Computed values

With DFT (r2SCAN), we obtain for diiron nitride (space group P-1) a unit cell volume (Z = 4) of 122.6 Å³.
Calculations on SnRh<sub>2</sub>Y (space group I4/mmm) with hybrid DFT (HSE06) yield a unit-cell volume of 142.6 Å³ and a number of formula units Z of 2.
Calculations on PtIr<sub>3</sub>Mo<sub>2</sub>W<sub>2</sub> (space group Cmm2) with DFT (r2SCAN) yield a volume of the unit cell (16 atoms) of 238.1 Å³ and a volume per atom of 14.88 Å³.
Calculations on CuRe<sub>2</sub> (space group P6<sub>3</sub>/mmc) with DFT (PBE) yield a conventional cell volume of 86.04 Å³ and a number of atoms in the cell of 6.
Calculations on LuScGa4S8 (space group C2/m) with HISS yield a unit cell volume of 571.1 Å³, a number of formula units Z of 2 and a volume per atom of 20.40 Å³.
With DFT (PBEsol), we obtain for Sc<sub>3</sub>As<sub>2</sub>Se (space group Immm) a conventional cell volume of 237.0 Å³ and a number of atoms in the cell of 12.
With PET-MAD-S 1.6 (machine-learned potential), we obtain for ZrHfS<sub>4</sub> (space group P4/mmm) a unit-cell volume of 120.4 Å³, a number of formula units Z of 1 and a volume per atom of 20.06 Å³.
Calculations on zinc-blende BeS (space group F-43m) with optB86b-vdW yield a conventional cell volume of 115.4 Å³ and a number of formula units Z of 4.
With MACE-MPA-0 (machine-learned potential), we obtain for Ru2CoCuAl2 (space group P4/mmm) a unit cell volume of 76.65 Å³ and a number of atoms in the cell of 6.
Calculations on Pt<sub>6</sub>MoZn (space group P4/mmm) with DFT (PBEsol) yield a unit-cell volume of 118.1 Å³ and a number of atoms in the cell of 8.
With r²SCAN+U, we obtain for ZnCu<sub>2</sub>O<sub>4</sub> (space group I4<sub>1</sub>/amd) a volume of the conventional unit cell (Z = 4) of 304.6 Å³.
Calculations on Mo<sub>5</sub>Se<sub>6</sub>Te<sub>4</sub> (space group P3m1) with rev-vdW-DF2 yield a cell volume V of 334.8 Å³ and a number of formula units Z of 1.